Simulation summary

At the r²SCAN with HSE06 band edges level, niobium substituting for tin in rutile SnO2 (space group P42/mnm, no. 136) (remark: further charges may be stable) shows a no-phonon line energy for hole trapping by the defect in charge state 0 of 2.58 eV, a relaxation energy E_rel (hole capture, initial charge 0) of 0.70 eV, a ⟨ħω⟩ (h⁺ capture, initial q = 0) of 79 meV, a lower bound on the HR factor for hole capture at charge 0 of 8.9 and a peak emission energy Eem for hole capture at charge 0 (if radiative) of 1.88 eV.
At the r²SCAN+rVV10 with HSE06 band edges level, selenium substituting for tellurium in Rb2Te3 (space group Pnma, no. 62) (4c site (0.01, 0.25, 0.7)) shows a no-phonon line energy for hole trapping by the defect in charge state -2 of 0.98 eV, a relaxation energy E_rel (hole capture, initial charge -2) of 0.27 eV, a ⟨ħω⟩ (h⁺ capture, initial q = -2) of 9 meV, a lower bound on the HR factor for hole capture at charge -2 of 30.0, a classical activation barrier to radiationless hole capture at a centre of charge -2 of 0.47 eV and a peak emission energy Eem for hole capture at charge -2 (if radiative) of 0.71 eV.
According to r²SCAN with HSE06 band edges, chlorine substituting for oxygen in MgO2 (space group Pa-3, no. 205) has a no-phonon line energy for hole trapping by the defect in charge state -1 of 3.39 eV.
According to r²SCAN with HSE06 band edges, Ga on Sr's site in Sr2GaNbO6 (space group I4/m) has a no-phonon line energy for hole trapping by the defect in charge state -1 of 2.78 eV, a relaxation energy E_rel (hole capture, initial charge -1) of 1.78 eV, a ⟨ħω⟩ (h⁺ capture, initial q = -1) of 26 meV, a lower bound on the HR factor for hole capture at charge -1 of 68.1, a classical activation barrier to radiationless hole capture at a centre of charge -1 of 0.14 eV and a peak emission energy Eem for hole capture at charge -1 (if radiative) of 1.00 eV.
According to r²SCAN with HSE06 band edges, zirconium substituting for yttrium in Y2SrO4 (space group Cmcm, no. 63) (remark: further charges may be stable) has a no-phonon line energy for hole trapping by the defect in charge state 0 of 4.08 eV, a relaxation energy E_rel (hole capture, initial charge 0) of 0.93 eV, a ⟨ħω⟩ (h⁺ capture, initial q = 0) of 58 meV, a lower bound on the HR factor for hole capture at charge 0 of 16.0, a classical activation barrier to radiationless hole capture at a centre of charge 0 of 2.67 eV and a peak emission energy Eem for hole capture at charge 0 (if radiative) of 3.15 eV.
At the r²SCAN with HSE06 band edges level, Fe on Sc's site in thortveitite-type Sc2Ge2O7 (space group C2/m) (remark: further charges may be stable; The perfect crystal gains by a distortion that a defect or a carrier set off in another calculation, so it is probably unstable at 0 K, and these numbers are for the undistorted form) shows a no-phonon line energy for hole trapping by the defect in charge state -1 of 3.97 eV, a relaxation energy E_rel (hole capture, initial charge -1) of 1.02 eV, a ⟨ħω⟩ (h⁺ capture, initial q = -1) of 70 meV, a lower bound on the HR factor for hole capture at charge -1 of 14.5, a classical activation barrier to radiationless hole capture at a centre of charge -1 of 2.14 eV and a peak emission energy Eem for hole capture at charge -1 (if radiative) of 2.95 eV.
At the r²SCAN+rVV10 with HSE06 band edges level, the selenium vacancy in bulk Janus 2H-MoSeS shows a no-phonon line energy for hole trapping by the defect in charge state -1 of 0.88 eV, a relaxation energy E_rel (hole capture, initial charge -1) of 0.09 eV, a ⟨ħω⟩ (h⁺ capture, initial q = -1) of 25 meV and a peak emission energy Eem for hole capture at charge -1 (if radiative) of 0.80 eV.
At the r²SCAN with HSE06 band edges level, interstitial oxygen in Au2O3 (space group Fdd2, no. 43) shows a zero-phonon transition energy for electron capture by the q = +1 defect of 2.14 eV, a structural relaxation energy after a defect of charge +1 captures an electron of 0.75 eV, an average vibrational quantum for electron capture by a centre of charge +1 of 25 meV, a Huang–Rhys factor (lower bound) for electron capture in the +1 charge state of 29.9, a configuration-coordinate crossing-point barrier for electron capture by the +1 charge state of 0.64 eV and an Eem (radiative e⁻ capture, initial charge +1) of 1.39 eV.